- amorphous O-Ta (28.6 at.% Ta, balance O), H_i, mean over sites: HSE06 (remark: this method failed its lab check; a learned potential made the glass; only 6 of 12 sites gave a value) Anderson effective correlation energy U for the 0 charge state -1.17 eV